Calculated properties

r2SCAN gives intermetallic Ti2NiIr(110) [Fm-3m, no. 225] (outermost layer Ti2NiIr, subsurface Ti2NiIr) a surface energy of 1.82 J/m^2.
r2SCAN predicts that intermetallic TbPdGa2(110) [Cmcm, no. 63] (outermost layer 2 Ga, subsurface Pd) has a surface energy of 1.52 J/m^2.
r2SCAN+rVV10 predicts that Cu3BSe3(100) [Pnma, no. 62] has a surface energy of 0.49 J/m^2.
r2SCAN predicts that intermetallic V6ZnAl5(123) [Immm, no. 71] (outermost layer V6ZnAl5, subsurface V6ZnAl5) has a surface energy of 1.77 J/m^2.
r2SCAN+rVV10 predicts that Bi2OS2(100) [P4/nmm, no. 129] (outermost layer Bi2OS2, subsurface Bi2OS2) has a surface energy of 0.68 J/m^2.
r2SCAN gives the (102) surface of BeAl2GeN4 [I-42m] a surface energy of 2.44 J/m^2.
PBEsol gives a (100) slab of titanium molybdenum carbide (Ti4MoC4) [I4/m, no. 87] (13.5-Å-thick slab) a surface energy of 2.81 J/m^2.
r2SCAN predicts that the (100) surface of KNaEuNbO5 [P4/nmm] (5.6 Å film) (remark: doubtful: it includes the strain energy of another functional's geometry) has a surface energy of 0.85 J/m^2.